Calculated properties

amorphous HfSiO4, H on O's site, mean over sites / HSE06 (remark: this method missed its lab check; a learned potential made the glass; only 2 of 6 sites gave a value) / vertical level position in the gap measured from EV, charge change +1 to 0 5.72 eV / Ec − E_vert(+1→0) 0.23 eV